Computed values

* TiCu2Al on BAs(110): r²SCAN interface energy 1.23 J/m²
* Sc3CoC4 on 6H-SiC(0001): r²SCAN interface energy 1.44 J/m²